First-principles data

Within r²SCAN, La2 Y5 (space group C2/c, monoclinic) is found to have a total magnetization of 0.00 μB per formula unit.
Fe1 O3 Ti1 (space group P-1, triclinic) was studied in r²SCAN+U, where its magnetic moment per formula unit equals 0.00 μB.
Within r²SCAN, NaVMoO6 (space group P1) is found to have a total magnetization of 0.00 μB per formula unit.
Within LDA (VWN), Se8 Sn1 Ti2 V1 (space group P-3m1, trigonal) (remark: another spin order may be lower) is found to have a total spin moment per formula unit of 1.03 μB.
Ba1 Hf1 Se3 (space group Pbca, orthorhombic) was studied in r²SCAN+rVV10, where its magnetic moment equals 0.00 μB/formula unit.
rocksalt-derived Mg2NbN3 (space group C2/m, monoclinic) was studied in HSE, where its total magnetic moment equals 0.00 μB/formula unit.
Within r²SCAN, YbBrF (space group P4/nmm) is found to have a magnetic moment of 0.00 μB/formula unit.
LiTi2N3 (space group C2/m) was studied in r²SCAN, where its magnetic moment equals 0.00 μB/formula unit.
Within HISS, Pd1 Sn1 U1 (space group P6_3/mmc, hexagonal) (remark: other calculations of this phase find no net moment) is found to have a magnetic moment of 3.10 μB per formula unit.
Within r²SCAN, Mn2 O4 Zn1 (space group I4_1/a, tetragonal) is found to have a magnetic moment of 0.00 μB/formula unit.
Within r²SCAN, Fe1 Ru5 Si4 (space group P4/mmm, tetragonal) (remark: not the ground state) is found to have a total magnetic moment of 4.28 μB/formula unit.
Within HSE06+D3, B4Se5S (space group P21/c) is found to have a magnetic moment per formula unit of 0.00 μB.
Rb2CrO4 (space group Pnma) was studied in r²SCAN, where its magnetic moment equals 0.00 μB per formula unit.
Within GGA-PBE, Ag1 Co1 (space group P6_3/mmc, hexagonal) (remark: another spin order may be lower) is found to have a magnetic moment per formula unit of 1.71 μB.
V3Co6Zn2Ga (space group Immm) was studied in r²SCAN (remark: another spin order may be lower), where its net moment equals 4.11 μB/formula unit.
NaLiZnTe2 (space group P3m1) was studied in r²SCAN+rVV10, where its net magnetic moment equals 0.00 μB per formula unit.
Within r²SCAN, Cu1 Er4 S3 (space group Cmmm, orthorhombic) (remark: 4f moments left out) is found to have a net moment per formula unit of 0.00 μB.
Within DFT-LDA, TiMnRuSn (space group F-43m) (remark: another spin order may be lower) is found to have a net moment of 0.89 μB/formula unit.
Within r²SCAN+U, Co1 O6 Sn1 Sr2 (space group P4/mmm, tetragonal) is found to have a total spin moment of 0.00 μB/formula unit.
Within r²SCAN, MnCoPt3Ni3 (space group P4mm) (remark: another spin order may be lower) is found to have a magnetic moment per formula unit of 9.10 μB.
BaTeS2 (space group P-421m) was studied in r²SCAN+rVV10, where its magnetic moment equals 0.00 μB per formula unit.
Mn2HfO4 (space group P4122) was studied in PBE+U, where its total magnetization equals 0.00 μB per formula unit.
Nb5 P3 (space group I4/mcm, tetragonal) was studied in GGA-PBEsol, where its magnetic moment per formula unit equals 0.00 μB.
Within r²SCAN, Hf3 Rh2 Ti1 (space group P4/mmm, tetragonal) is found to have a magnetic moment of 0.00 μB/formula unit.
Ag1 Al6 Co5 (space group Cmmm, orthorhombic) was studied in BEEF-vdW (remark: another spin order may be lower), where its total magnetic moment per formula unit equals 2.45 μB.
PbTa2O6 (space group Pm) was studied in r²SCAN, where its total magnetization equals 0.00 μB per formula unit.
Ba1 F4 O2 W1 (space group Cm, monoclinic) was studied in r²SCAN, where its total magnetic moment equals 0.00 μB/formula unit.
O6 Si1 W2 (space group P2_1/c, monoclinic) was studied in r²SCAN, where its magnetic moment per formula unit equals 0.00 μB.
Within HSE, Al1 Be1 Ni1 O4 (space group P2_1/c, monoclinic) is found to have a magnetic moment per formula unit of 0.00 μB.
Within r²SCAN, Se4 Ti3 (space group C2/m, monoclinic) (remark: doubtful) is found to have a net magnetic moment of 0.45 μB/formula unit.
Within r²SCAN, Ga1 Mn1 Zn3 (space group C2/c, monoclinic) is found to have a total magnetization of 0.00 μB per formula unit.
Within r²SCAN, Al3 Te5 (space group P-1, triclinic) is found to have a magnetic moment of 0.00 μB/formula unit.